| formula | space group | method | remark | bulk-to-shear modulus ratio | longitudinal speed of sound [km s⁻¹] | shear wave velocity [km s⁻¹] | Debye velocity [km s⁻¹] | characteristic Debye temperature Θ [K] | κL,min [W m-1 K-1] | lab value |
|---|---|---|---|---|---|---|---|---|---|---|
| La₈GeBi₃Te₄ | R-3m | r2SCAN+rVV10 | metallic, and in good metals electrons carry most of the heat | 1.81 | 3.76 | 2.12 | 2.36 | 216 | 0.42 | - |
| TlGdTe₂ | R-3m | r2SCAN+rVV10 | - | 1.67 | 2.93 | 1.69 | 1.88 | 171 | 0.33 | - |
| Ca₃AuAl₃Si₂ | P-62m | DFT (r2SCAN) | metallic, and in good metals electrons carry most of the heat | 1.22 | 6.11 | 3.83 | 4.21 | 460 | 1.0 | - |
| Bi₃In₃Se₈ | R-3m | r2SCAN+rVV10 | metallic, and in good metals electrons carry most of the heat | 5.96 | 3.17 | 1.17 | 1.33 | 128 | 0.32 | - |
| MgSi₂₃ | Pm-3n | DFT (r2SCAN) | - | 1.63 | 8.37 | 4.86 | 5.40 | 573 | 1.3 | - |
| TaRu6Ga5 | Cmmm | DFT (r2SCAN) | metallic, and in good metals electrons carry most of the heat | 2.16 | 5.81 | 3.11 | 3.47 | 431 | 1.2 | - |
| LaPd₄Cu | Cmmm | DFT (r2SCAN) | metallic, and in good metals electrons carry most of the heat | 3.00 | 4.46 | 2.14 | 2.41 | 275 | 0.71 | - |
| La2RuPN | P4/nmm | DFT (r2SCAN) | metallic, and in good metals electrons carry most of the heat | 1.92 | 4.90 | 2.72 | 3.03 | 332 | 0.78 | - |
| Rb3AgS2 | R-3c | r2SCAN+rVV10 | - | 2.88 | 3.00 | 1.46 | 1.64 | 149 | 0.31 | - |
| Zr₃RuRh₂ | P4/mmm | DFT (r2SCAN) | metallic, and in good metals electrons carry most of the heat | 4.37 | 5.07 | 2.12 | 2.40 | 275 | 0.77 | - |
| AgMgIn₄Se₈ | R3m | r2SCAN+rVV10 | metallic, and in good metals electrons carry most of the heat | 6.25 | 3.63 | 1.32 | 1.50 | 151 | 0.40 | - |
| Cu₂S | R-3m | DFT (r2SCAN) | - | 2.04 | 2.99 | 1.63 | 1.81 | 199 | 0.47 | Cu2S (phase not stated): Debye temperature 145 K |
| Sr2Mg2Ga | C2/c | DFT (r2SCAN) | metallic, and in good metals electrons carry most of the heat | 1.70 | 3.96 | 2.27 | 2.53 | 239 | 0.48 | - |
| TaNb14Pt | Cmmm | DFT (r2SCAN) | metallic, and in good metals electrons carry most of the heat | 4.54 | 4.94 | 2.04 | 2.31 | 263 | 0.74 | - |
| Ba₂SnP₂ | P2₁/c | r2SCAN+rVV10 | - | 1.74 | 3.78 | 2.16 | 2.40 | 226 | 0.45 | - |
| RbSn₂Br₅ | I4/mcm | r2SCAN+rVV10 | - | 1.53 | 2.51 | 1.48 | 1.64 | 154 | 0.30 | - |
| Sc₃Zr₃TiN₈ | R-3m | DFT (r2SCAN) | metallic, and in good metals electrons carry most of the heat | 1.36 | 9.10 | 5.55 | 6.13 | 796 | 2.1 | - |
| TaRhGe | F-43m | DFT (r2SCAN) | - | 2.54 | 5.19 | 2.64 | 2.96 | 340 | 0.87 | - |
| La3AlVS7 | P63 | DFT (r2SCAN) | - | 1.97 | 4.79 | 2.63 | 2.93 | 307 | 0.69 | - |
| Sn₂Te₃ | R-3m | r2SCAN+rVV10 | metallic, and in good metals electrons carry most of the heat | 4.13 | 2.61 | 1.12 | 1.26 | 119 | 0.27 | - |
| KBi₂CuS₄ | Cmc2₁ | DFT (r2SCAN) | - | 1.49 | 3.24 | 1.93 | 2.14 | 218 | 0.46 | - |
| Ni2AuSi4 | R-3m | DFT (r2SCAN) | metallic, and in good metals electrons carry most of the heat | 2.70 | 5.78 | 2.88 | 3.23 | 399 | 1.1 | - |
| Y₄SnS₂ | Cmcm | r2SCAN+rVV10 | metallic, and in good metals electrons carry most of the heat | 1.97 | 5.11 | 2.81 | 3.14 | 320 | 0.70 | - |
| Sr3Pt4Ge2 | C2/m | DFT (r2SCAN) | metallic, and in good metals electrons carry most of the heat | 3.23 | 3.25 | 1.52 | 1.71 | 179 | 0.43 | - |
| SrPdPt3B | P6/mmm | DFT (r2SCAN) | metallic, and in good metals electrons carry most of the heat | 2.65 | 4.26 | 2.14 | 2.40 | 279 | 0.73 | - |
| RbCd₄As₃ | R-3m | r2SCAN+rVV10 | - | 1.91 | 3.46 | 1.92 | 2.14 | 213 | 0.45 | - |
| YPt₂Si | Pnma | DFT (r2SCAN) | metallic, and in good metals electrons carry most of the heat | 2.87 | 4.36 | 2.13 | 2.39 | 274 | 0.71 | - |
| Cu₂AgSn₄ | R-3m | DFT (r2SCAN) | metallic, and in good metals electrons carry most of the heat | 2.91 | 3.71 | 1.80 | 2.03 | 217 | 0.53 | - |
| YCu₄Zn | F-43m | DFT (r2SCAN) | metallic, and in good metals electrons carry most of the heat | 2.56 | 4.79 | 2.43 | 2.72 | 332 | 0.90 | - |
| Cu₂CdGeSe₂S₂ | C2 | DFT (r2SCAN) | - | 2.58 | 4.53 | 2.29 | 2.57 | 276 | 0.66 | - |
| Mg₂CuIn | P6₃/mmc | DFT (r2SCAN) | metallic, and in good metals electrons carry most of the heat | 2.06 | 4.55 | 2.47 | 2.75 | 306 | 0.74 | - |
| Ti4GaAlC2 | P-6m2 | DFT (r2SCAN) | metallic, and in good metals electrons carry most of the heat | 1.22 | 8.12 | 5.08 | 5.59 | 695 | 1.8 | - |